Computed values

BiO$_2$W (No. 166), bismuth–tungsten anti-site defect pair, charge: 0
functional: r2SCAN+U
formation energy of a pair of neighbouring anti-site defects: 1.99 eV

CuAu-ordered Ga$_{0.5}$Al$_{0.5}$As, aluminum–gallium anti-site defect pair, charge: 0
functional: DFT (r2SCAN)
formation energy of a pair of neighbouring anti-site defects: -0.01 eV

In$_4$S$_4$Sn (No. 205), indium–tin anti-site defect pair, charge: 0
functional: r2SCAN+rVV10
formation energy of a pair of neighbouring anti-site defects: 0.64 eV

CO$_7$SiY$_2$ (No. 2), silicon–yttrium anti-site defect pair, charge: 0
functional: DFT (r2SCAN)
remark: ends as another defect, in which an exchanged atom lies far from the site that it was given
formation energy of a pair of neighbouring anti-site defects: 6.44 eV